We ran the study of a defect in HSE06 (with r2SCAN's lattice and size correction) on interstitial gold (Au_i) in BaSm5Al3Si9ON20 [P1, triclinic] (remark: 4f levels left out) and found that its defect's donor level by HSE06, below the conduction-band bottom is 2.10 eV, its defect's acceptor level by HSE06, above the valence-band top is 1.95 eV and its defect's deepest level by HSE06, from the nearer band edge is 1.95 eV.

We ran r2SCAN+rVV10 on tetragonal Nb21S8(110) grown on orthorhombic Pd2B(010), fit 2 and found that its work of separation is 4.11 J/m², its shortest distance across is 2.23 Å and its contact potential is -1.02 eV.

When C8H10FeN4O6S2 [P-1, triclinic] is calculated with r2SCAN+rVV10, the field gradient Vzz (Fe) is 13.8 ×10²¹ V/m², the field gradient's asymmetry (Fe) is 0.05, the field gradient Vzz (S) is 20.9 ×10²¹ V/m², the field gradient's asymmetry (S) is 0.46, the quadrupole coupling size (S) is 35.0 MHz and the highest NQR line (S) is 18.1 MHz.

When the Cr-Au compound CrAu3 [Pm-3m, cubic] is calculated with r2SCAN meta-GGA, the lowest optical phonon at the zone centre (negative if imaginary) is 80.09 cm⁻¹.

When the Fe-Ru-Ir compound Fe2RuIr9 [P4/mmm, tetragonal] is calculated with r2SCAN meta-GGA, the sizes of spin moments (with spin-orbit coupling, Fe) is 3.25 μB.

When HoPtAs [P63/mmc] is calculated with r2SCAN meta-GGA, the states at the Fermi level per eV per atom of its element (Ho 5d) is 0.32, the states at the Fermi level per eV per atom of its element (Pt 5d) is 0.083, the states at the Fermi level per eV per atom of its element (As 4s) is 0.010 and the states at the Fermi level per eV per atom of its element (As 4p) is 0.094.

We ran r2SCAN meta-GGA on Ce2SnO2 (cerium tin oxide) [I4/mmm, tetragonal] and found that its mean Bader charge (Ce) is 1.94 e, its mean Bader charge (Sn) is -1.26 e and its mean Bader charge (O) is -1.31 e.

When the Ta-Ag-Al compound TaAg2Al5 [I4/mmm, tetragonal] is calculated with HSE06 hybrid DFT (remark: without LO-TO splitting), the top optical phonon is 351 cm-1.